DFT-PBEsol predicts that antiperovskite BInSc3 has a unit cell volume (Z = 1) of 99.71 Å³.
DFT (r2SCAN) predicts that Mg6As (P21/m) has a unit cell volume (Z = 8) of 1267 Å³ and a volume per atom of 22.63 Å³.